DFT results

formula	functional	remark	electron injection barrier [eV]	hole injection barrier [eV]
BeAu/ZnO(10-10)	r²SCAN with HSE06 band edges	this method failed its lab check	-0.17	2.67